C22H12N2 [P21/c] | r2SCAN+rVV10 | hole mass (along a): 1.5 m_e | hole mass (normal to the ab plane): 17 m_e | hole mass (along b): 49 m_e
stillwellite-type barium borophosphate | r²SCAN | hole mass (in the ab plane): 5.4 m_e | hole mass (along c): 0.98 m_e
CmOBr [P4/nmm, tetragonal] | r2SCAN+rVV10 | hole mass (in the ab plane): 2.4 m_e
BaYMnS4 [P-1] | r²SCAN | hole mass (at 11° from the normal to the ab plane): 1.9 m_e | hole mass (at 6° from b): 8.9 m_e | hole mass (at 10° from the normal to the bc plane): 13 m_e
As4NbRb7 [Pmn2_1, orthorhombic] | r2SCAN+rVV10 | hole mass (along a): 1.5 m_e | hole mass (along b): 2.3 m_e | hole mass (along c): 4.9 m_e
AgBr8Ga2In [P-3, trigonal] | r2SCAN+rVV10 | hole mass (in the ab plane): 3.7 m_e | hole mass (along c): 3.1 m_e
CuHgO4Pd [Imma, orthorhombic] | r²SCAN | hole mass (along a): 4.2 m_e | hole mass (along b): 4.3 m_e | hole mass (along c): 5.0 m_e
C9H19O5P [P-1, triclinic] | r2SCAN+rVV10 | hole mass (at 6° from a): 1.4 m_e | hole mass (at 13° from [01−1]): 7.9 m_e | hole mass (at 14° from [1−1−1]): 21 m_e
Ba2MnS3 [Cmcm] | r2SCAN+rVV10 | hole mass (along c): 1.4 m_e | hole mass (along b): 3.8 m_e | hole mass (along a): 19 m_e
ClO3SbTi [C2/m, monoclinic] | r2SCAN+rVV10 | hole mass (at 7° from a): 1.2 m_e | hole mass (along b): 2.2 m_e | hole mass (at 7° from the normal to the ab plane): 9.0 m_e
ZnAlF5·2H2O [Imma, orthorhombic] | r²SCAN | hole mass (along c): 2.7 m_e | hole mass (along b): 5.4 m_e
O12P4Ti [C2/c, monoclinic] | r²SCAN | hole mass (along b): 6.8 m_e | hole mass (along [101]): 12 m_e | hole mass (at 10° from [10−1]): 26 m_e
KSb3O5 [P21/c] | r²SCAN | hole mass (along b): 1.5 m_e | hole mass (at 6° from c): 1.9 m_e | hole mass (at 6° from the normal to the bc plane): 6.7 m_e
Cl5LiPu [C2/c, monoclinic] | r2SCAN+rVV10 | hole mass (at 10° from a): 3.2 m_e | hole mass (along b): 7.7 m_e | hole mass (at 10° from the normal to the ab plane): 18 m_e
Ba6Cl3N2Rh [C2/m, monoclinic] | r2SCAN+rVV10 | hole mass (at 9° from [10−1]): 1.4 m_e | hole mass (at 3° from [101]): 4.4 m_e | hole mass (along b): 5.9 m_e
Na6P4O10·4H2O [P-1, triclinic] | r²SCAN | hole mass (at 2° from c): 2.6 m_e | hole mass (at 17° from [110]): 13 m_e
K2PdSe2 [Immm, orthorhombic] | r2SCAN+rVV10 | hole mass (along a): 0.91 m_e | hole mass (along b): 2.5 m_e | hole mass (along c): 12 m_e
BiCl6FrMn [P312, trigonal] | r2SCAN+U+rVV10 | hole mass (in the ab plane): 11 m_e | hole mass (along c): 13 m_e
C6H4Cu2N2S2 [Ama2, orthorhombic] | r2SCAN+rVV10 | hole mass (along a): 0.62 m_e | hole mass (along b): 1.8 m_e | hole mass (along c): 3.3 m_e
CaV2O4 [P1] | r2SCAN+U | hole mass (along [1−10]): 2.8 m_e
La2Co2O3Se2 [I4/mmm] | r²SCAN | hole mass (in the ab plane): 13 m_e
Cs2Hg2MnCl4 [I4/mmm] | r2SCAN+rVV10 | hole mass (in the ab plane): 0.82 m_e | hole mass (along c): 2.0 m_e
lead sesquioxide (Pb2O3) [Pmn2_1, orthorhombic] | r²SCAN | hole mass (along c): 0.90 m_e | hole mass (along a): 1.1 m_e | hole mass (along b): 3.6 m_e
strontium gallate (SrGa2O4) [I-42d, tetragonal] | r²SCAN | hole mass (in the ab plane): 6.9 m_e | hole mass (along c): 5.3 m_e
Bi6MgO15P2 [C2, monoclinic] | r²SCAN | hole mass (along b): 10 m_e | hole mass (at 6° from a): 14 m_e | hole mass (at 6° from the normal to the ab plane): 42 m_e
AgCl4CoRb [P2_1/m, monoclinic] | r2SCAN+U+rVV10 | hole mass (along b): 1.4 m_e | hole mass (at 13° from a): 32 m_e
C12H15Cl3 [P-1, triclinic] | r2SCAN+rVV10 | hole mass (at 4° from b): 0.98 m_e | hole mass (at 27° from [011]): 4.9 m_e | hole mass (normal to the bc plane): 35 m_e
ClCs3I2 [P-3m1, trigonal] | r2SCAN+rVV10 | hole mass (in the ab plane): 3.4 m_e | hole mass (along c): 36 m_e
BaCdRb2Sb2 [Pmc2_1, orthorhombic] | r2SCAN+rVV10 | hole mass (along a): 0.56 m_e | hole mass (along c): 0.65 m_e | hole mass (along b): 11 m_e
arsenic oxychloride (AsOCl) [P2_1/c, monoclinic] | r2SCAN+rVV10 | hole mass (at 2° from c): 0.40 m_e | hole mass (along b): 1.4 m_e | hole mass (at 2° from the normal to the bc plane): 4.9 m_e
LiBa3OsO6 [R-3c] | r²SCAN | hole mass (in the ab plane): 20 m_e | hole mass (along c): 11 m_e
Na2O12Te4W [C2/c, monoclinic] | r²SCAN | hole mass (at 4° from the normal to the ab plane): 1.5 m_e | hole mass (at 4° from a): 6.2 m_e | hole mass (along b): 6.7 m_e